Computed values

[r2SCAN+rVV10] Ag₃SbSe₂S₂ (C2): effective mass of electrons at an angle of 30° to the normal of the ab plane = 0.14 m0, electron effective mass along b = 0.22 m0, electron mass 30° off the a-axis = 0.28 m0
[r2SCAN+rVV10] Rb₄CaCl₆ (R3̄c): m_n* parallel to the (001) plane = 0.47 m0, m_e* along c = 0.44 m0
[r2SCAN] TmSeF (Pnma): electron effective mass along [100] = 0.67 m0, electron effective mass along b = 2.1 m0, m_e* along c = 17 m0
[r2SCAN+U] CrV₃O₉ (C2/c): electron mass 17° off the c-axis = 1.8 m0, electron effective mass along b = 1.9 m0, m_e* at 17° from the (100) plane normal = 3.9 m0
[r2SCAN+rVV10] C₁₄H₁₃BrF₄N₂O (P1̄): electron mass 7° off the a-axis = 4.0 m0, effective mass of electrons at an angle of 11° to the normal of the ab plane = 13 m0, electron effective mass m_e* (10° off the b-axis) = 32 m0
[r2SCAN] Li₂UO₄ (Pnma): m_e* along c = 22 m0
[r2SCAN] InNb(PO₄)₂ (C2/m): electron effective mass along b = 0.71 m0, effective electron mass m*_e (∥ [101̄]) = 4.1 m0, effective electron mass m*_e (∥ [101]) = 5.5 m0
[r2SCAN+rVV10] C₂₄H₃₆N₂O₆S₂ (P1̄): electron mass 5° off the a-axis = 23 m0
[r2SCAN+U] RbLuNiO₃ (Cmcm): electron effective mass along [100] = 3.2 m0, electron effective mass along b = 13 m0, m_e* along c = 21 m0
[r2SCAN] BiScO3 (P21/c): electron mass 5° off the a-axis = 0.53 m0, electron effective mass along b = 0.60 m0, effective mass of electrons at an angle of 5° to the normal of the ab plane = 0.90 m0
[r2SCAN+rVV10] C₈H₂N₁₀O₉ (Fdd2): m_e* along c = 3.7 m0, electron effective mass along [100] = 4.2 m0
[r2SCAN+U] BaCuNiF7 (C2): electron effective mass along b = 7.8 m0, m_e* along c = 9.7 m0
[r2SCAN] BaSrCaWO₆ (P1̄): conduction-band effective mass at 6° from [110] = 0.80 m0, conduction-band effective mass at 5° from [11̄0] = 1.1 m0, electron mass 6° off the c-axis = 1.2 m0
[r2SCAN+rVV10] RbTbSnBr6 (P312): m_n* parallel to the (001) plane = 1.6 m0, m_e* along c = 2.0 m0
[r2SCAN+rVV10] K₈Sb₂Se (Immm): electron effective mass along [100] = 0.21 m0, m_e* along c = 0.22 m0, electron effective mass along b = 0.22 m0
[r2SCAN+U] TiW₃(PO₄)₆ (P1): electron effective mass along [100] = 3.0 m0, effective mass of electrons at an angle of 15° to the normal of the ab plane = 14 m0
[r2SCAN] KLiWO₄·H₂O (Pbca): electron effective mass along b = 6.6 m0, m_e* along c = 11 m0, electron effective mass along [100] = 14 m0
[r2SCAN] Na₃Cd₂SbO₆ (C2/m): effective mass of electrons at an angle of 2° to the normal of the ab plane = 0.37 m0, m_e* perpendicular to that axis = 0.30 m0
[r2SCAN+rVV10] KLiTlCl₃ (P2₁/m): electron effective mass along b = 0.78 m0, electron effective mass along [100] = 1.0 m0, m_e* along c = 17 m0
[r2SCAN+U] SrMg₃₀NiO₃₂ (P4/mmm): m_e* along c = 22 m0
[r2SCAN] NaDySiO₄ (Pnma): m_e* along c = 0.51 m0, electron effective mass along b = 0.52 m0, electron effective mass along [100] = 0.52 m0
[r2SCAN+rVV10] K₂AcPuSe₄ (P2/m): electron effective mass along b = 2.9 m0, m_e* at 9° from the (100) plane normal = 47 m0
[r2SCAN+rVV10] Cs₃SrGe₂Cl₉ (P3̄m1): m_n* parallel to the (001) plane = 0.62 m0, m_e* along c = 0.98 m0
[r2SCAN+U+rVV10] SrPbMn2Cl8 (I-4m2): m_n* parallel to the (001) plane = 0.82 m0, m_e* along c = 2.9 m0
[r2SCAN] Cs₂U₃O₈(TeO₃)₂ (P1̄): electron mass 3° off the a-axis = 17 m0
[r2SCAN] LaAg₂BiO₂S₂ (P4mm): m_n* parallel to the (001) plane = 0.21 m0, m_e* along c = 0.64 m0
[r2SCAN+U+rVV10] SnVBr₄ (P2/m): m_e* along c = 0.75 m0, electron effective mass along b = 0.75 m0, electron effective mass perpendicular to the bc plane = 10 m0
[r2SCAN] La₂UO₆ (Immm): electron effective mass along [100] = 1.6 m0
[r2SCAN] Ca3SeO6 (R-3): m_n* parallel to the (001) plane = 0.65 m0, m_e* along c = 1.4 m0
[r2SCAN] TlCuScF₆ (C2): conduction-band effective mass at 4° from [101] = 13 m0
[r2SCAN+rVV10] C₃₅H₂₇N₃O₂ (C2): electron effective mass along b = 3.7 m0
[r2SCAN+rVV10] Cd(SH)I (Pmn21): electron effective mass along [100] = 0.25 m0, electron effective mass along b = 0.29 m0, m_e* along c = 0.34 m0